First-principles data

crystal & space group & case & functional & remark & result \\
\hline
Co$_{4}$InS$_{8}$ & F-43m & neutral antisite Co on the S sublattice (3-fold site), 26-atom simulation cell & r²SCAN & - & mean outward NN displacement Δr around the defect 0.049 Å; maximum change in position of a host atom 0.051 Å \\
CdZnGeO$_{4}$ & I2$_{1}$2$_{1}$2$_{1}$ & neutral Ge vacancy, 28-atom simulation cell & r²SCAN & - & mean outward NN displacement Δr around the defect 0.219 Å; maximum change in position of a host atom 0.588 Å \\
BaCoSe$_{2}$O$_{8}$ & R-3 & neutral O vacancy (4-fold site), 36-atom simulation cell & r²SCAN & - & mean outward NN displacement Δr around the defect -0.251 Å; maximum change in position of a host atom 0.256 Å \\
ScIn$_{6}$GaN$_{8}$ & Pm & neutral In vacancy (site 5 of 6), 32-atom simulation cell & HSE & - & mean outward NN displacement Δr around the defect 0.206 Å; maximum change in position of a host atom 0.316 Å \\
TiNi$_{4}$Au & F-43m & neutral Ni vacancy, 24-atom simulation cell & r²SCAN & doubtful: a label or description may not fit the structure that was computed & mean outward NN displacement Δr around the defect -0.060 Å \\
Sn$_{3}$GeSi$_{2}$N$_{8}$ & R3m & neutral N vacancy (next to 1 Ge), 28-atom simulation cell & r²SCAN & doubtful: the result may have an error that comes from the set-up or the analysis & mean outward NN displacement Δr around the defect -0.103 Å \\
Y8Si5As & I-4 & neutral Y vacancy (site 2 of 2), 28-atom cell & r²SCAN & - & mean outward NN displacement Δr around the defect -0.030 Å; maximum change in position of a host atom 0.363 Å \\
Ta$_{2}$Ru$_{3}$Co$_{3}$ & P4mm & neutral Ru vacancy (next to 4 Co, 4 Ru and 4 Ta), 32-atom simulation cell & r²SCAN & - & mean outward NN displacement Δr around the defect -0.026 Å; maximum change in position of a host atom 0.053 Å \\